Simulation summary

Compound, Symmetry, Case, Method, Remark, Result
H6K2O6Pb, "R-3, rhombohedral", electrons in the conduction band, r²SCAN + SOC, -, Seebeck coefficient at 600 K and a carrier concentration of 1e+18 cm⁻³ -495 μV/K; Seebeck coefficient at 600 K and a carrier concentration of 1e+19 cm⁻³ -300 μV/K; Seebeck coefficient at 600 K and a carrier concentration of 1e+20 cm⁻³ -126 μV/K
Ag5F12In2, "C2/m, monoclinic", -, r2SCAN, -, energy above the hull (EAH) 57 meV per atom; atomisation energy per atom 3.41 eV per atom; volumetric mass density 6.27 g/cm3
a-Fe0.6Co0.27Ta0.07B0.06, -, -, r2SCAN, a learned potential made the glass, harmonic cV at 500 K 0.383 kJ/(kg K); harmonic cV at 600 K 0.387 kJ/(kg K)
AlBa2Se5Y, "P-1, triclinic", Al on the Y site (Al_Y), r²SCAN+rVV10 with HSE06 band edges, -, trap level Et − Ev (1+/0) 0.31 eV; trap depth Ec − Et (1+/0) 2.22 eV
AgInMo2O8, P-3m1, -, r2SCAN, -, electron DOS mass mde 7.3 m_e; effective DOS Nc (T = 300 K) 4.9e+20 cm^-3; energy offset of the second conduction band from the first 0.03 eV; hole mass 31 m_e; hole DOS effective mass 31 m_e; valence band effective density of states Nv at room temperature 4.3e+21 cm^-3
InTiZn2, "P4/mmm, tetragonal", -, r2SCAN, -, shortest Ti–Zn bond length 2.85 Å; shortest Zn–In bond length 2.85 Å
CrMgO6Si2, "C2/c, monoclinic", -, r²SCAN + SOC, -, magneto-crystalline anisotropy energy density K_MCA 0.17 MJ/m³; magnetocrystalline anisotropy energy 0.11 meV per magnetic atom
Ba2Mg6Si3, "P-62m, hexagonal", -, r2SCAN, -, bulk modulus B 43 GPa
Bi2FePdO6, P21/c, -, r²SCAN+U, -, energy above the hull (EAH) 84 meV per atom; volumetric mass density 9.01 g/cm3; formation energy with SOC -1.104 eV per atom
ordered Ba3BiSb0.5As0.5, "P21/c, monoclinic", -, r²SCAN+rVV10, -, energy above the hull (EAH) 56 meV per atom; atomisation energy per atom 3.63 eV per atom; volumetric mass density 5.12 g/cm3; formation energy with SOC -1.196 eV per atom
AgLa5Si2, "I4/mcm, tetragonal", -, r2SCAN, -, main component Vzz of the EFG tensor at Si 2.32 ×10²¹ V/m²; Si-site field-gradient asymmetry parameter 0.46
IrPt3Zn4, "P4/mmm, tetragonal", -, r2SCAN, -, average Ir Bader charge -0.65 e; average Pt Bader charge -0.65 e; average Zn Bader charge 0.65 e
tetragonal SnO2(100)/orthorhombic RuP2(010), -, -, r²SCAN+rVV10, -, W_sep 1.78 J/m2; smallest cross-interface atomic separation 1.56 Å; interface dipole barrier 1.17 eV
Co3Ga4Li3, "P-3, trigonal", -, r2SCAN, the magnetic order is undecided, largest atomic magnetic moment 1.87 μB; magnetic polarization J 0.40 T; abs(P(EF)) 15 %; E(lowest non-FM order) − E(FM) 0.0 meV per magnetic atom
PrAg2Ga2, I4/mmm, -, PET-OMat-S (machine-learned potential), -, bulk modulus B 74 GPa
amorphous Sb28As13Te59, -, -, r²SCAN with HSE06's shift, a learned potential made the glass, n at 1550 nm 4.830
As2La, "P21/c, monoclinic", -, r²SCAN+SOC, -, theoretical band gap 0.3 eV
wurtzite TeZn, "P63mc, hexagonal", native Zn interstitial (Zn_i), DD-RSH-CAM, -, trap level Et − Ev (2+/1+) 0.69 eV; trap depth Ec − Et (2+/1+) 2.15 eV; trap level Et − Ev (1+/0) 1.39 eV; trap depth Ec − Et (1+/0) 1.44 eV
O11Pb9Ti, "P4, tetragonal", -, r²SCAN+rVV10, -, theoretical band gap 2.0 eV
AlGaMgSeTe3, "P1, triclinic", electrons in the conduction band, r²SCAN + SOC, -, Seebeck coefficient at room temperature and a carrier concentration of 1e+18 cm⁻³ -378 μV/K; Seebeck coefficient at room temperature and a carrier concentration of 1e+19 cm⁻³ -191 μV/K; Seebeck coefficient at room temperature and a carrier concentration of 1e+20 cm⁻³ -75 μV/K; Seebeck coefficient at room temperature and a carrier concentration of 1e+21 cm⁻³ -35 μV/K
ordered WSe1.5S0.5, "P-6m2, hexagonal", -, r²SCAN and r²SCAN+rVV10, -, refractive index n⊥ for polarisation normal to c 3.774; refractive index for light polarized along the c axis 2.475
GaHgSbTe, "R3m, rhombohedral", -, r²SCAN+rVV10, -, single-crystal elastic constant C11 79.0 GPa; single-crystal elastic constant C12 30.5 GPa; single-crystal elastic constant C13 30.3 GPa; single-crystal elastic constant C33 98.4 GPa; single-crystal elastic constant C44 20.1 GPa; single-crystal elastic constant C14 -7.4 GPa
Sr3Cu4Ga4, I-43m, -, r2SCAN, -, shortest Cu–Ga bond length 2.40 Å; shortest Sr–Ga bond length 3.16 Å
Zr2Pt4AlSi3, P-4m2, -, r2SCAN, -, E_f -1.0 eV per atom